Calculated properties

crystal & space group & system & functional & remark & result \\
\hline
Ti$_{2}$V$_{2}$W$_{3}$ & R$\bar{3}$m, #166 & - & r²SCAN & - & magnitude of the Ti spin magnetic moment with spin-orbit coupling 0.47 Bohr magnetons; magnitude of the V spin magnetic moment with spin-orbit coupling 1.09 Bohr magnetons; net spin magnetisation including spin-orbit coupling 3.34 μB per formula unit \\
SrPtGe$_{3}$ & I4mm, #107 & - & r²SCAN & - & square root of the c-axis mean-square displacement (MSD) of Sr at 298 K 0.093 Å; rms displacement of Sr perpendicular to c at 298 K 0.097 Å; square root of the c-axis mean-square displacement (MSD) of Pt at 298 K 0.077 Å; rms displacement of Pt perpendicular to c at 298 K 0.079 Å; square root of the c-axis mean-square displacement (MSD) of Ge at 298 K 0.084 Å; rms displacement of Ge perpendicular to c at 298 K 0.092 Å \\
Ba$_{2}$ZrTiO$_{6}$ & Fm$\bar{3}$m, #225 & Zr antisite on the Ba site, under the most favorable growth conditions for the defect & r2SCAN with HSE06 band edges & further charges may be stable & formation energy at the VBM for charge state +2 -4.59 eV; formation energy at the VBM for charge state +1 -0.91 eV \\
Ba$_{2}$ZrMnO$_{6}$ & Fm$\bar{3}$m, #225 & - & PBEsol+SOC & not the ground state & max. atomic spin moment m$_{s}$ 2.658 Bohr magnetons; max. abs. orbital moment on a single atom 0.023 Bohr magnetons \\
AlV$_{2}$Te$_{4}$ & Fd$\bar{3}$m, #227 & - & r2SCAN+rVV10 & - & principal component of the electric field gradient at the aluminum site 0.00 ×10²¹ V/m²; principal component of the electric field gradient at the vanadium site -0.34 ×10²¹ V/m²; EFG asymmetry (V) 0.00; magnitude of the V quadrupole coupling constant 0.432 MHz; highest-frequency V NQR line 0.093 MHz; principal component of the electric field gradient at the tellurium site 20.8 ×10²¹ V/m² \\
Hf2Ga5 & P4/mbm & (100) surface, 14.0 Å film & LDA & doubtful: it includes the strain energy of another functional's geometry & E$_{surf}$ 1.75 J/m^2 \\
(11$\bar{2}$0)-oriented La$_{3}$MgAlS$_{7}$ surface & P6$_{3}$, #173 & outermost layer La, subsurface LaS$_{2}$, from the bulk band edges & r²SCAN & - & surface electron affinity 1.69 eV \\
ThIrBi & F$\bar{4}$3m, #216 & - & r2SCAN+rVV10 & - & formation enthalpy -0.84 eV per atom \\
cubic perovskite SrSiO$_{3}$ & - & F-on-O substitution & HSE & further charges may be stable & (+/0) donor level above the valence band 4.70 eV; (+/0) donor level below the conduction band 0.01 eV \\
MnFeSn$_{4}$ & I422, #97 & - & r²SCAN & - & formation enthalpy 0.07 eV per atom \\
Sc$_{2}$RuPt & P4/mmm, #123 & - & r²SCAN & - & reflectance trough wavelength 430 nm; reflectance R(λ$_{dip}$) 38 % \\
gamma-TeO$_{2}$ & - & Ti-on-Te substitution, sublattice concentration 1/8 & GGA-PBEsol & doubtful: it relaxed to a cell whose proportions differ from the given one's by over 8% & substitution energy E$_{sub}$ -5.18 eV \\
PbBi$_{3}$ & P$\bar{3}$m1, #164 & - & r2SCAN+rVV10 & - & spin polarization of the current (negative for minority spin) 0.00 %; Fermi velocity (RMS average) 6.57 10⁵ m/s; lowest intraband plasma frequency over all polarization directions 1.87 eV; ρλ product 89.8 10⁻¹⁶ Ω m²; best-axis resistivity scaling figure of merit ρ$_{0}$ × λ 84.1 10⁻¹⁶ Ω m²; ρ$_{0λ}$ along the worst transport axis 104.0 10⁻¹⁶ Ω m² \\
SrTe$_{3}$O$_{8}$ & P4$_{2}$/m, #84 & Sr vacancy, under the most favorable growth conditions for the defect & r2SCAN with HSE06 band edges & further charges may be stable & defect formation energy with E$_{F}$ halfway between the VBM and CBM 0.04 eV \\
K$_{2}$Cu$_{2}$ThTe$_{4}$ & C2/m, #12 & - & r2SCAN+rVV10 & - & principal component of the electric field gradient at the potassium site -0.55 ×10²¹ V/m²; EFG asymmetry (K) 0.18; magnitude of the K quadrupole coupling constant 0.800 MHz; highest-frequency K NQR line 0.402 MHz; principal component of the electric field gradient at the copper site 1.61 ×10²¹ V/m²; EFG asymmetry (Cu) 0.47 \\
Sc$_{2}$ZrN$_{2}$ & Immm, #71 & - & r²SCAN & - & ρ$_{calc}$ 4.88 g cm⁻³; energy above the convex hull of competing phases 70 meV atom⁻¹; D(E$_{F}$) 0.51 per eV per atom \\
ZnZrO3 & R-3c & holes & r2SCAN + SOC & - & maximum PF/τ at 300 K 21 ×10¹⁰ W/(m K² s); maximum PF/τ at 600 K 51 ×10¹⁰ W/(m K² s); maximum PF/τ at 900 K 67 ×10¹⁰ W/(m K² s) \\
T′-phase La$_{2}$CuO$_{4}$ & - & (110)-plane biaxial strain: +3%, cell clamped out of plane & HSE & - & theoretical band gap E$_{g}$ 0.00 eV \\
Ag4I3Cl & Pm-3m & - & LDA & doubtful: the cell and its end members may not have kept one structure & excess enthalpy over a mechanical mixture of Fm$\bar{3}$m AgCl and Fm$\bar{3}$m AgI 22.61 meV atom⁻¹ \\
NaBeH$_{3}$ & P2$_{1}$/c, #14 & - & r²SCAN & - & magnitude of the Be quadrupole coupling constant 0.813 MHz; highest-frequency Be NQR line 0.426 MHz \\
NaScCdCl$_{6}$ & P3, #143 & - & SevenNet-l3i5 (machine-learned potential) & without LO-TO splitting & highest-frequency Γ mode without LO–TO splitting 291 cm^-1 \\
Mg3Ag4Al2 & C2/m & - & r²SCAN & - & mean Bader basin volume V$_{Bader}$ of Mg 6.3 Å3; mean Bader basin volume V$_{Bader}$ of Ag 27.9 Å3; mean Bader basin volume V$_{Bader}$ of Al 15.3 Å3 \\
Sn$_{2}$GeS$_{4}$ & P2$_{1}$/m, #11 & - & r2SCAN+rVV10 & - & Sn 5s orbital occupancy per atom 1.9; mean energy of the filled tin 5s states measured from the valence band edge -5.17 eV; Sn 5p orbital occupancy per atom 1.6; Ge 4s orbital occupancy per atom 1.2; mean energy of the filled germanium 4s states measured from the valence band edge -10.37 eV; Ge 4p orbital occupancy per atom 2.2 \\
Ca2LaIr2 & Immm & 193Ir Mössbauer spectrum & r²SCAN & - & Ir Mössbauer shift δ (w.r.t. Ir metal) 1.85 mm/s \\
Hf2Pd2AlBi & I-42d & - & r²SCAN & - & principal component of the electric field gradient at the hafnium site 11.0 ×10²¹ V/m²; EFG asymmetry (Hf) 0.96; magnitude of the Hf quadrupole coupling constant 899 MHz; highest-frequency Hf NQR line 174 MHz; principal component of the electric field gradient at the aluminum site -0.34 ×10²¹ V/m²; EFG asymmetry (Al) 0.00 \\
Cs$_{8}$Tl$_{3}$Pb$_{2}$Bi$_{3}$O$_{12}$ & R3, #146 & temperature: 300 & Boltzmann equation in PET-MAD, on a structure that the potential relaxed and DFT didn't & - & proportion of lattice thermal conductivity due to interband phonon tunnelling at 300 K (Boltzmann transport, machine-learned interatomic potential) 29.81 %; four-phonon scattering rate normalized to the total rate for heat-carrying phonons at 300 K (BTE with MLP force constants) 12.1 %; MFP below which phonons contribute 50% of κ$_{lat}$ at 300 K (ML potential, BTE) 22.6 nm; phonon thermal conductivity along a at 300 K from the BTE with MLIP force constants 0.62 W m-1 K-1; κ$_{ph}$,b (300 K, MLIP + BTE) 0.62 W m-1 K-1; c-axis κ$_{lat}$ at 300 K from Boltzmann transport with a machine-learned force field 0.58 W m-1 K-1 \\
(100)-oriented CuNiO$_{2}$ surface & C2/m, #12 & 4.8 Å thick film & HSE & doubtful & max. atomic spin moment m$_{s}$ 1.649 Bohr magnetons \\
(121)-oriented Ga$_{3}$Tc(NO$_{2}$)$_{4}$(NO$_{3}$)$_{16}$ surface & I$\bar{4}$, #82 & - & r2SCAN+rVV10 & perhaps lowered by a distortion & E$_{surf}$ 0.25 J/m^2 \\
tetragonal AgTmTe2 & - & - & r2SCAN+rVV10 & - & mean Bader basin volume V$_{Bader}$ of Ag 22.6 Å3; mean Bader basin volume V$_{Bader}$ of Tm 16.2 Å3; mean Bader basin volume V$_{Bader}$ of Te 37.2 Å3 \\
(211)-oriented L12 TiZn$_{3}$ surface & Pm$\bar{3}$m, #221 & - & r²SCAN & - & E$_{surf}$ 1.69 J/m^2 \\
chernovite (YAsO$_{4}$) & - & - & r²SCAN & - & Frohlich constant for electrons 2.00; conduction-band polaron binding energy 134 meV; polaron effective mass m*$_{p}$ (electron) 0.71 mₑ; hole Fröhlich coupling constant 5.59; effective LO phonon energy ħω_LO 65 meV \\
(100)-oriented In$_{4}$AlAs$_{2}$Sb$_{3}$ surface & Imm2, #44 & 6.6 Å thick film & HSE & - & theoretical band gap E$_{g}$ 0.60 eV \\